Simulation summary

DFT-HSE06 predicts that a (101)-oriented surface of KNaPrNbO₅ (space group #129) (outermost layer Na, subsurface 2 O, from the bulk band edges) (remark: 4f levels left out) has a surface ionization energy of 5.17 eV.